First-principles data

When PbScO2F (P21/m) is calculated with r2SCAN meta-GGA, the θD from the mean sound velocity is 262.0 K.